Ca$_{3}$MgAg$_{8}$ in R3m / r²SCAN / avg. Bader charge (Ca) 1.36 e / avg. Bader charge (Mg) 1.24 e / avg. Bader charge (Ag) -0.67 e
Ba$_{2}$Ga$_{3}$Sn in P3m1, spin-orbit: if heavy / the Boltzmann equation for a metal (r²SCAN, scaled by Ziman's formula, with PBEsol's spin-orbit correction) / ρ$_{ph}$(77 K) from Ziman's formula (r2SCAN, with any SOC correction) 21.10 uOhm cm
Li2HfS3 in C2/m, (131) surface / r²SCAN / surface formation energy 0.51 J/m^2
Cm$_{2}$GeCl$_{2}$ in P$\bar{3}$m1 / r²SCAN+rVV10 / main component V$_{zz}$ of the EFG tensor at Ge -1.16 ×10²¹ V/m² / Ge-site field-gradient asymmetry parameter 0.23 / Ge quadrupolar coupling constant C$_{Q}$ (absolute value) 5.48 MHz / max. NQR freq. (Ge) 0.910 MHz / main component V$_{zz}$ of the EFG tensor at Cl -1.93 ×10²¹ V/m² / Cl-site field-gradient asymmetry parameter 0.05
Sc6As3TeS2 in C2/m / r²SCAN / shear modulus G 59.1 GPa / Young's modulus E 145 GPa / negative ratio of transverse to axial strain 0.22 / density ρ 4.65 g/cm3 / K 87.5 GPa / elastic anisotropy index Aᵁ 0.45
K$_{2}$U$_{3}$O$_{8}$(IO$_{3}$)$_{4}$ in P$\bar{1}$ / r²SCAN shifted to the HSE06 gap / n(589 nm) nearly ⊥ ab 1.85 / refractive index at 589 nm for light polarized at 37° to b 1.99 / n(589 nm) at 38° from the a axis 2.00
anti-CdCl2-type Cs$_{2}$O in R$\bar{3}$m, O vacancy defect, in the growth that favours it most / r²SCAN+rVV10 with HSE06 band edges (remark: further charges may be stable) / midgap formation energy -0.29 eV
Ge$_{3}$SiO$_{8}$ in Immm / r²SCAN / shear modulus G 163 GPa / Young's modulus E 405 GPa
BaAl$_{2}$V$_{2}$O$_{8}$ in P$\bar{3}$ / SevenNet-l3i5 (machine-learned potential) / frequency of the lowest Γ-point optical mode (negative values denote imaginary frequencies) 73.82 1/cm
C$_{12}$H$_{10}$O$_{2}$ in P2$_{1}$/c / r²SCAN+rVV10 / m$_{h}$ at 3° to [001] 2.9 m_0 / m$_{h}$* along b 5.8 m_0 / effective mass of holes at 3° to the bc-plane normal 42 m_0
FeVSe$_{2}$ in P$\bar{4}$m2, at 300 K / r²SCAN+rVV10 / force from third-order IFCs as % of that from second-order IFCs at classical thermal displacements 18 / 4ph percentage of the scattering rate of heat-carrying modes 6 / percent of lattice heat conduction due to interband phonon tunneling 1
YPd$_{8}$Pt$_{4}$ in I4/mmm / r²SCAN / bandwidth of hyperbolic dispersion 0.00 eV / mean ε2 over 800–2500 nm (interband only, no Drude term) 57
bilayer with PtSTe on top of molybdenum ditelluride / r²SCAN+rVV10 / interlayer binding energy 15.7 meV/Å^2 / d$_{interlayer}$ 3.88 Å / interface dipole Δ -0.0184 eV
Y$_{2}$MnPt$_{3}$Al$_{4}$ in P$\bar{4}$m2 / r²SCAN / shear modulus G 36.8 GPa / Young's modulus E 100 GPa / negative ratio of transverse to axial strain 0.36 / density ρ 8.38 g/cm3 / K 121 GPa / elastic anisotropy index Aᵁ 0.97
ZnO in P6$_{3}$mc / r²SCAN / phonon cutoff frequency 563 1/cm / arithmetic mean of the phonon frequencies 319 1/cm / Debye temperature from the mean phonon frequency 611 K / width of the largest phonon bandgap 121 1/cm / zero-point vibrational energy 59.2 meV/atom / isochoric specific heat capacity (298 K) 0.489 kJ/(kg K); vs measured: ZnO (zincite, P63mc): Debye temperature 410 K (polycrystal, 298 K, from elastic constants, 99% dense)
Sr$_{2}$Pt$_{2}$Ga$_{3}$Sn in Cm / r²SCAN / ρλ product along the least favorable axis 23.7 ×10⁻¹⁶ Ω m²
K$_{2}$PaNpO$_{6}$ in Fm$\bar{3}$m / r²SCAN / main component V$_{zz}$ of the EFG tensor at K 0.074 ×10²¹ V/m² / K-site field-gradient asymmetry parameter 0.00 / K quadrupolar coupling constant C$_{Q}$ (absolute value) 0.108 MHz / max. NQR freq. (K) 0.054 MHz / main component V$_{zz}$ of the EFG tensor at O 1.31 ×10²¹ V/m² / O-site field-gradient asymmetry parameter 0.54
Mg3ZnGa3 in C2/m / r²SCAN / cell volume per atom 18.9 Å³ per atom
NaTmS$_{2}$O$_{8}$ in P2$_{1}$/m / r²SCAN / largest local magnetic moment (spin contribution) 1.897 μB
La$_{3}$Ga$_{3}$Al$_{2}$SnO$_{14}$ in P321 / r²SCAN / main component V$_{zz}$ of the EFG tensor at Sn -3.83 ×10²¹ V/m² / Sn-site field-gradient asymmetry parameter 0.00
C$_{2}$H$_{5}$NaO$_{6}$P$_{2}$Zn in P2$_{1}$/c, N on the O site, site 4e at 0.38 0.54 0.08 / r²SCAN+rVV10 with HSE06 band edges / spectral width of the emission at T = 300 K (e⁻ capture, initial q = 0) 0.86 eV
Mg$_{4}$ZrN$_{4}$ in P$\bar{1}$, C on the N site, site 2i at 0.5 0.8 0.9, in the growth that favours it most / r²SCAN with HSE06 band edges / formation energy at the VBM for charge state 0 1.93 eV / formation energy at the VBM for charge state -1 3.26 eV
Zr$_{2}$NiGa$_{3}$ in Cm / r²SCAN / K$_{0}$ 133 GPa
hexagonal InGaO$_{3}$(10$\bar{1}$1) surface in P6$_{3}$/mmc, half a layer of In termination above 2 O / r²SCAN / E$_{SS}$ − E$_{V}$ (filled surface states) 0.29 eV / bulk CBM minus lowest unoccupied surface-state energy 0.23 eV / mean tensile surface stress (τ$_{11}$ + τ$_{22}$)/2 0.9 N/m